r2SCAN+SOC run on strontium tin oxide (SrSn2O3) (Pcca) finished: spin splitting of the valence band = 0.00 meV, linear spin-splitting coefficient for holes = 0.00 eV Å, conduction-band spin splitting = 0.00 meV, linear spin-splitting coefficient of the conduction band = 0.00 eV Å
hybrid DFT (HSE06) run on tin telluride (Sn2Te) (Cmcm) finished: computed band gap E_g = 0.00 eV
DFT (r2SCAN) run on tetragonal Zr2Cu finished: K_0 = 114 GPa
r2SCAN+SOC run on Ba2YCu5S6 (C2/m), holes (remark: The undoped crystal's own electrons and holes change the coefficient by 10 μV/K or more up to 10¹⁸ per cm³ at 900 K, and the second set's often at heavier doping and lower temperature too. Those values hang on the gap, and on giving electrons and holes the same relaxation time. r2SCAN usually makes a gap too narrow. HSE06 gives these bands a gap of 1.83 eV) finished: max. power factor/τ (T = 300 K) = 5.2 ×10¹⁰ W/(m K² s), max. power factor/τ (T = 600 K) = 14 ×10¹⁰ W/(m K² s), max. power factor/τ (T = 900 K) = 22 ×10¹⁰ W/(m K² s)